We ran r2SCAN on rock-salt RbH [Fm-3m] and found that its unit cell volume (Z = 4) is 216.5 Å³.
When Sc3InS6 [I4_1/amd] is calculated with r2SCAN, the unit cell volume (80 atoms) is 1842 Å³ and the volume per atom is 23.02 Å³.
When K2AgTaSe4 [Fddd] is calculated with r²SCAN+rVV10, the unit cell volume is 1905 Å³ and the number of formula units Z is 8.
When ThRu3 [Cmcm] is calculated with PBEsol, the unit cell volume (32 atoms) is 556.2 Å³.
We ran PBEsol on Hf3Co3GeSi2 [P-6] and found that its unit cell volume (9 atoms) is 127.8 Å³.
We ran r2SCAN on Sc2Ta7O2 [I4/mmm] and found that its unit cell volume is 346.9 Å³ and its number of formula units Z is 2.
When Ba2Sr7CaMg2 [I4mm] is calculated with MACE-MPA-0 (machine-learned potential), the unit cell volume is 1177 Å³ and the number of atoms in the cell is 24.
When MoCoSi [Imma] is calculated with r2SCAN, the unit cell volume is 143.8 Å³ and the number of atoms in the cell is 12.